Simulation summary

orthorhombic CdSnAsP [I212121] by r²SCAN with spin–orbit coupling (remark: The undoped crystal's own electrons and holes change the coefficient by 10 μV/K or more up to 10¹⁸ per cm³ at 600 K and up to 10¹⁹ at 900 K, and the second set's often at heavier doping and lower temperature too. Those values, of which some even have their sign reversed, hang on the gap, and on giving electrons and holes the same relaxation time. r2SCAN usually makes a gap too narrow. HSE06 gives these bands a gap of 0.75 eV) -> intrinsic Seebeck coefficient at 300 K -508 μV/K, intrinsic Seebeck coefficient at 600 K -248 μV/K, intrinsic Seebeck coefficient at 900 K -156 μV/K